Computed values

r2SCAN gives Cu5 Mn1 Pt6 [Cmmm] a largest sphere-integrated spin magnetic moment of 3.92 μ_B. r2SCAN+U gives the (010) surface of V2O3 [C2/c] a surface energy γ of 1.55 J/m2. r2SCAN + spin-orbit coupling predicts that Hg2CdTeSe2 [Cmc21] (remark: The undoped crystal's own electrons and holes change the coefficient by 10 μV/K or more up to 10¹⁹ per cm³ at 300 K, up to 10²⁰ at 600 K and up to 10²⁰ at 900 K, and the second set's often at heavier doping and lower temperature too. Those values, of which some even have their sign reversed, hang on the gap, and on giving electrons and holes the same relaxation time. r2SCAN usually makes a gap too narrow. HSE06 gives these bands a gap of 0.29 eV) has a conductivity-to-relaxation-time ratio (undoped, a direction, 300 K) of 0.40 ×10¹⁸ per Ω m s, a conductivity-to-relaxation-time ratio (undoped, a direction, 600 K) of 1.1 ×10¹⁸ per Ω m s, a conductivity-to-relaxation-time ratio (undoped, a direction, 900 K) of 2.1 ×10¹⁸ per Ω m s, a σbb/τ at zero doping and T = 300 K of 0.46 ×10¹⁸ per Ω m s, a σbb/τ at zero doping and T = 600 K of 1.3 ×10¹⁸ per Ω m s and a σbb/τ at zero doping and T = 900 K of 2.3 ×10¹⁸ per Ω m s. SOGGA gives L12 TiIr3 [Pm-3m] an electronic DOS in a window of about ±0.4 eV centered on the Fermi energy of 0.686 states/eV per atom. r2SCAN predicts that Cu3CrTe3S [R3m] has a ρλ along the worst axis of 57.3 ×10⁻¹⁶ Ω m². r2SCAN predicts that recoil-free γ-ray resonance absorption by iridium-193 in Au3 Ir1 Zn4 [P4/mmm] has an Ir isomer shift relative to Ir metal of -1.26 mm/s. r2SCAN predicts that Mn1 Ni3 Sc1 Zr1 [R3m] has an ε′(633 nm) of -3.1 and an imaginary part of the dielectric function at 633 nm of 22. PBEsol + spin-orbit coupling predicts that Al1 Cu1 Pt2 [P4/mmm] has a ρ(300 K) of 13.0 μΩ cm. PET-OMat-S (machine-learned potential) predicts that Mg2 Pd3 Zn1 [P4/mmm] has a mean atomic volume of 15.6 Å³/atom. r2SCAN gives AlB2-type TaB2 [P6/mmm] a Tc assuming an effective Coulomb repulsion μ* of 0.10 of 18 K and a Tc assuming an effective Coulomb repulsion μ* of 0.16 of 12 K. HISS predicts that a (10-10)-oriented surface of Br3 Cs1 Mg1 [P63/mmc] (19.6 Å film) has a calculated direct band gap of 5.903 eV. r2SCAN predicts that Al1 Ni1 S7 Sm3 [P63] has an in-plane (ab) hole effective mass of 2.1 m_0 and a hole effective mass along the c axis of 4.0 m_0. PBE gives spinel MnCr2S4 [Fd-3m] an E_f of -0.72 eV/atom. r2SCAN predicts that In1 Mg4 Ni1 [C2/c] has a ħω_p of 4.61 eV, a √⟨v_F²⟩ of 6.49 ×10⁵ m/s, a λ × ρ0 of 16.5 ×10⁻¹⁶ Ω m², a minimum plasma energy ħω_p of 4.08 eV, a largest principal plasma frequency of 5.09 eV and a resistivity–mean free path product along the best axis of 14.1 ×10⁻¹⁶ Ω m². LDA predicts that Cd1 Cs2 Pb1 [Cmcm] has an E_f of -0.24 eV/atom. r2SCAN+rVV10 gives Ba1 Pb3 Te4 [Cmmm] an average Bader charge of Ba of 1.37 e, an average Bader charge of Pb of 0.79 e and an average Bader charge of Te of -0.94 e. r2SCAN+rVV10 gives Cl5 Pa1 Pu1 [P21/m] an average Bader charge of Pa of 1.91 e, an average Bader charge of Pu of 1.68 e and an average Bader charge of Cl of -0.72 e. WC gives Ag3 Nb1 [Fm-3m] an E_f of 0.32 eV/atom. r2SCAN gives Ga1 Ni4 Sn1 [Pmc21] a ħω_p of 2.94 eV, a √⟨v_F²⟩ of 3.50 ×10⁵ m/s, a λ × ρ0 of 21.4 ×10⁻¹⁶ Ω m², a minimum plasma energy ħω_p of 2.36 eV, a largest principal plasma frequency of 3.74 eV and a resistivity–mean free path product along the best axis of 13.6 ×10⁻¹⁶ Ω m². HSE06 gives Ca3 Mn2 O7 [Cmc21] a HSE06 BTE mean free path Λ50 at 50% thermal conductivity accumulation at 300 K of 34.0 nm, a 4-phonon scattering normalised by total scattering for heat-transporting modes at 300 K (phonon Boltzmann equation, HSE06 hybrid DFT) of 9.5 % and a HSE06 lattice thermal conductivity for 50 nm grains normalized to the bulk value at 300 K of 64.3 %. r2SCAN predicts that Hf2Pt9Au [P4/mmm] has an E_f of -0.78 eV/atom. r2SCAN gives CsRbYInO4 [P2/m] a lowest zone-centre optic mode frequency (negative when imaginary) of 58.32 cm⁻¹, an ε∞ (isotropic average) of 3.814 and a polarization-averaged long-wavelength refractive index of 1.953. vdW-DF2 gives an isolated sheet of Hf1 S2 Se2 V1 [Pm] (1 layer) (remark: doubtful) a work function φ of 5.96 eV. r2SCAN predicts that Ag5 Ca1 Mg1 [I-4m2] has a B0 of 72 GPa. r2SCAN predicts that Ga2 Rh1 Sr1 [Cmcm] has a ρλ along the worst axis of 25.4 ×10⁻¹⁶ Ω m². r2SCAN+rVV10 predicts that Br6 La1 Tl3 [P21/c] has a n(Br 4p) per atom summed over filled states of 5.4 and a barycentre of the filled part of the Br 4p band referenced to the valence band edge Ev of -1.49 eV. PBEsol gives KYRuH6 [F-43m] a static dielectric constant ε0 of 16.9. MN15-L gives C1 I1 N1 [R3m] (at 1 GPa) a calculated bandgap of 4.84 eV. DD-RSH-CAM predicts that a S self-interstitial in CuAu-ordered CuAlS2 has an E(0/+1) - E_VBM of 0.29 eV, an E_CBM - E(0/+1) of 3.22 eV, an E(−1/0) - E_VBM of 2.25 eV, an E_CBM - E(−1/0) of 1.26 eV, an E(−2/−1) - E_VBM of 2.61 eV and an E_CBM - E(−2/−1) of 0.90 eV. r2SCAN+U predicts that K2 O6 Pu1 Sc1 [Fm-3m] has a magnitude of the Pu spin magnetic moment with spin-orbit coupling of 1.13 μ_B. HSE06 gives Ba2Co9O14 [R-3] a calculated bandgap of 3.23 eV. r2SCAN+rVV10 with HSE06 band edges gives Mn on Zr's site in 1T-ZrSe2 [P-3m1] a zero-phonon line (ZPL) for hole capture at q = -1 of 0.50 eV, a lattice reorganization energy λ (h⁺ capture, initial q = -1) of 0.35 eV, a mean phonon energy ħω for hole capture at q = -1 of 18 meV, a lower bound to the Huang-Rhys S factor for hole capture at a centre in charge state -1 of 19.0 and a classical barrier for nonradiative hole capture in charge state -1 of 0.02 eV.